Calculated properties

Calculations on ordered Hf₀.₅Zr₀.₅O₂ (I4₁/a) (absolute temperature 300 K) with r²SCAN yield a lattice thermal conductivity of 3.3 W/(m K), an isotopically pure lattice thermal conductivity of 3.3 W/(m K), a lattice thermal conductivity in 100 nm grains of 3.1 W/(m K), a lattice thermal diffusivity of 1.2 mm²/s, an isochoric heat capacity of 2.81 MJ/(m³ K) and a heat capacity weighted anharmonic linewidth percent of frequency of 6.7. With HSE06, we obtain for La₂FeAlC (P4/mmm) a density of states within about 0.4 eV of the Fermi level of 0.564 states/eV per atom, a spin polarisation near the Fermi level of 17.63 % and a largest spin moment on one atom of 2.869 μB. With r2SCAN+rVV10, we obtain for C₂₄H₂₀N₂O₆ (P1̄) an electron density of states mass of 14 m_e, an effective density of conduction states at 300 K of 1.3e+21 per cm³, a distance to the next conduction band of 0.84 eV, a hole mass of 15 m_e, a hole density of states mass of 11 m_e and an effective density of valence states at 300 K of 9.1e+20 per cm³. Calculations on Rb₂KAl₃F₁₂ (R3̄m) with r²SCAN yield an energy above hull of 5 meV/atom, a cohesive energy of 4.96 eV/atom and a density of 3.36 g/cm³. Calculations on CoPd₇ (I4/mmm) with r²SCAN yield a net moment of 0.55 μB per atom. With r2SCAN+rVV10, we obtain for RhSbTeO6 (Cc) a volume of 11.8 Å³ per atom. Calculations on Ca₃C₃Te (P6̄m2) with HSE06 yield a calculated band gap of 1.43 eV. Calculations on Mg₃Al₂Si₃O₁₂ garnet with HSE06+D3 yield a highest phonon at Γ with LO-TO splitting of 1095 cm⁻¹. Calculations on filled skutterudite PrFe₄P₁₂ with LDA yield an energy of formation of -0.76 eV per atom. Calculations on Sc₅Ti₃N₈ (R3̄m) with r²SCAN yield a shear modulus of 189 GPa and a Young's modulus of 450 GPa. With r²SCAN, we obtain for Ni3Sn-type Ni₃In (under uniaxial strain of -2.4% in the [0001] direction) a mean transverse strain of 0.776 %. With r²SCAN, we obtain for SrSc4Si5O17 (P21/m) a bulk modulus of 136 GPa.